crystal  space group  theory  result
orthorhombic Sc$_2$Se  Cmcm  DFT (r2SCAN)  Bader volume averaged over Sc sites 19.7 Å³; Bader volume averaged over Se sites 28.1 Å³
tetragonal La$_2$NiRh$_3$Si$_4$  P$\bar{4}$m2  DFT (r2SCAN)  Bader volume averaged over La sites 19.9 Å³; Bader volume averaged over Ni sites 14.5 Å³; Bader volume averaged over Rh sites 20.4 Å³; Bader volume averaged over Si sites 14.5 Å³
orthorhombic Ta$_7$Cu$_{10}$Ga$_{34}$  Cmmm  DFT (r2SCAN)  Bader volume averaged over Ta sites 15.5 Å³; Bader volume averaged over Cu sites 14.3 Å³; Bader volume averaged over Ga sites 16.5 Å³
Cu4GaGe  Imma  DFT (r2SCAN)  Bader volume averaged over Cu sites 12.1 Å³; Bader volume averaged over Ga sites 13.5 Å³; Bader volume averaged over Ge sites 15.3 Å³